Calculated properties

HSE06 hybrid DFT gives Cu2 Ge1 S2 Te2 Zn1 (space group Fmm2) a theoretical band-gap energy of 0.44 eV.

r2SCAN meta-GGA predicts that TaNbS (space group P4/nmm) has an absolute value of the nuclear quadrupole coupling constant of niobium of 6.72 MHz, a highest Nb NQR frequency of 1.12 MHz, an electric field gradient Vzz at S of 1.69 ×10²¹ V/m², a S quadrupolar asymmetry parameter ηQ of 0.00, an absolute value of the nuclear quadrupole coupling constant of sulfur of 2.84 MHz and a highest S NQR frequency of 1.42 MHz.